Calculated properties

Co4Cu intermetallic in #87; PBEsol+DMFT; Sommerfeld constant: 89.05 mJ/(mol K²)
Rh2Ni3 intermetallic in #139; PBEsol+DMFT; Sommerfeld constant: 35.770 mJ/(mol K²)
SmCo2Ge2 in I4/mmm, (101) surface, 7.3 Å film; PBEsol+DMFT; Sommerfeld constant: 15.190 mJ/(mol K²)
Ba2RuMgN (barium ruthenium magnesium nitride) in #123; PBEsol+DMFT; Sommerfeld constant: 7.335 mJ/(mol K²)
W2NbGe2Si4 in #42, uniaxial strain ε = -2.25% along [010]; PBEsol+DMFT; Sommerfeld constant: 6.165 mJ/(mol K²)
PbNiO3 (lead nickelate) in #221; PBEsol+DMFT; Sommerfeld constant: 10.545 mJ/(mol K²)
Cu7Co intermetallic in #139; PBEsol+DMFT; Sommerfeld constant: 40.032 mJ/(mol K²)
Co7Pt intermetallic in #225, +2% biaxial strain parallel to (001); PBEsol+DMFT; Sommerfeld constant: 128.48 mJ/(mol K²)
Sc5TiW2Zn4 intermetallic in #107; PBEsol+DMFT; Sommerfeld constant: 34.94 mJ/(mol K²)
NbCu7 intermetallic in #225, -1.6% biaxial strain parallel to (001); PBEsol+DMFT; Sommerfeld constant: 37.176 mJ/(mol K²)
Ti2CO in P-3m1; PBEsol+DMFT; Sommerfeld constant: 5.904 mJ/(mol K²)
Nb2AuC (niobium gold carbide) in #166; PBEsol+DMFT; Sommerfeld constant: 5.492 mJ/(mol K²)